We ran r²SCAN on SrCaPd$_{2}$ (Fm$\bar{3}$m, No. 225) and found that its formation energy is -0.57 eV per atom. We ran r²SCAN on Ag2Zn6Ga3 (P-1) and found that its formation energy is 0.04 eV per atom.